Simulation summary

HSE06 gives monoclinic Y₅BiTe₅ (C2/m) a theoretical bandgap of 0.0 eV.